First-principles data

formula & space group & method & result \\
\hline
Y16Zn7SnS32 & P-43m & r²SCAN, harmonic, at constant volume & molar heat capacity at constant volume at 298 K (harmonic, r²SCAN) 1288 J/(mol K) \\
VSn3S7Se & P3m1 & PBEsol+DMFT & γ 74.60 mJ/(mol K²) \\
Ti4WCo5 & P4/mmm & PBEsol+DMFT & γ 34.27 mJ/(mol K²) \\
Sr3Au2Al9 & Immm & DFT-r2SCAN & distance to the convex hull 104 meV per atom; cohesive energy 3.55 eV atom⁻¹; DOS at the Fermi level 0.35 per eV per atom; γ_band 11.6 mJ/(mol K²); calculated density 4.98 g/cm³; formation energy per atom including spin-orbit coupling -0.373 eV atom⁻¹ \\